{"compound": "Y4CS2(010) surface", "space_group": "Cmmm, orthorhombic", "system": "Y2C-terminated, with Y beneath and, on the other side, Y-terminated, with 2 S beneath", "method": "r2SCAN", "mean surface energy [J/m²]": 0.87, "mean tensile surface stress averaged over directions [N/m]": 1.2}
{"compound": "EuCdSn(10-11) surface", "space_group": "P63mc, hexagonal", "system": "terminated by a half layer of Eu, with Cd beneath", "method": "r2SCAN", "mean surface energy [J/m²]": 0.88, "mean tensile surface stress averaged over directions [N/m]": 0.7}
{"compound": "Th3P4-type Nd3S4(100) surface", "system": "Nd-terminated, with 2 S beneath and, on the other side, terminated by 2 S, with 2 Nd beneath", "method": "r2SCAN", "mean surface energy [J/m²]": 0.82, "mean tensile surface stress averaged over directions [N/m]": 0.5}
{"compound": "La5Sn3C", "space_group": "P63/mcm", "system": "(0001) surface, ending in La3Sn3 over La2C and, on the other side, ending in La2C over La3Sn3", "method": "r2SCAN", "mean surface energy [J/m²]": 0.73, "mean tensile surface stress averaged over directions [N/m]": -0.5}
{"compound": "B4C(001) surface", "space_group": "P1, triclinic", "system": "terminated by 2 B, with 2 B, C, C, 2 B, 2 B, B3C, 2 B, 2 B, C, C and 2 B beneath and, on the other side, B3C-terminated, with 2 B, 2 B, C, C and B beneath", "method": "r2SCAN", "mean surface energy [J/m²]": 3.15, "mean tensile surface stress averaged over directions [N/m]": 0.1}
{"compound": "skutterudite RhAs3(110) surface", "system": "As-terminated, with 2 As beneath and, on the other side, terminated by 2 As, with Rh2As2 beneath", "method": "r2SCAN", "mean surface energy [J/m²]": 1.26, "mean tensile surface stress averaged over directions [N/m]": -0.1}
{"compound": "Nd10Au3As8O10", "space_group": "I4/m", "system": "(101) surface, ending in Nd over O, As, O, Nd and Au and, on the other side, ending in Nd over As", "method": "r2SCAN", "mean surface energy [J/m²]": 0.92, "mean tensile surface stress averaged over directions [N/m]": 0.8}
{"compound": "BaSrZn(001) surface", "space_group": "I4mm, tetragonal", "system": "Ba-terminated, with Zn beneath and, on the other side, Sr-terminated, with Zn beneath", "method": "r2SCAN", "mean surface energy [J/m²]": 0.30, "cleavage energy [meV/Å²]": 37.8, "mean tensile surface stress averaged over directions [N/m]": 0.3}
{"compound": "Ca5Rh2", "space_group": "C2/c", "system": "(001) surface, ending in half a plane of Ca over Ca and CaRh", "method": "r2SCAN", "mean surface energy [J/m²]": 0.82, "mean tensile surface stress averaged over directions [N/m]": 1.0}
{"compound": "Zr2TiZn3(001) surface", "space_group": "P4/mmm, tetragonal", "system": "Zr-terminated, with Zn beneath and, on the other side, Zn-terminated, with Ti beneath", "method": "r2SCAN", "mean surface energy [J/m²]": 2.08, "mean tensile surface stress averaged over directions [N/m]": 3.2}
{"compound": "Ba2Rh3IrGe4(101) surface", "space_group": "P-4m2, tetragonal", "system": "terminated by a half layer of Ba, with RhIr beneath and, on the other side, terminated by a half layer of Ba, with 2 Rh beneath", "method": "r2SCAN", "mean surface energy [J/m²]": 1.30, "mean tensile surface stress averaged over directions [N/m]": 0.5}
{"compound": "VTc", "space_group": "Pm-3m", "system": "(100) surface, ending in V over Tc and, on the other side, ending in Tc over V", "method": "r2SCAN", "mean surface energy [J/m²]": 3.61, "mean tensile surface stress averaged over directions [N/m]": 2.1}
{"compound": "Ba2CuAl(0001) surface", "space_group": "R3m, rhombohedral", "system": "Ba-terminated, with CuAl beneath", "method": "r2SCAN+rVV10", "mean surface energy [J/m²]": 0.26, "cleavage energy [meV/Å²]": 32.2, "mean tensile surface stress averaged over directions [N/m]": -0.5}
{"compound": "perrierite-type Sr4Ti5Si4O22(20-1) surface", "space_group": "C2/m, monoclinic", "system": "terminated by a half layer of O, with Sr and O beneath and, on the other side, terminated by a half layer of O, with TiO2 beneath", "method": "r2SCAN", "mean surface energy [J/m²]": 1.18, "filled surface states above valence top [eV]": 0.34, "mean tensile surface stress averaged over directions [N/m]": -0.6}
{"compound": "Pr3Ag4Sn4(001) surface", "space_group": "Immm, orthorhombic", "system": "Pr-terminated, with 2 Ag beneath and, on the other side, PrSn2-terminated, with Pr beneath", "method": "r2SCAN", "mean surface energy [J/m²]": 1.15, "mean tensile surface stress averaged over directions [N/m]": 0.9}
{"compound": "Ti8CN4(0001) surface", "space_group": "R-3m, rhombohedral", "system": "C-terminated, with 4 Ti beneath and, on the other side, terminated by 4 Ti, with 4 N beneath", "method": "r2SCAN", "mean surface energy [J/m²]": 2.88, "mean tensile surface stress averaged over directions [N/m]": 1.0}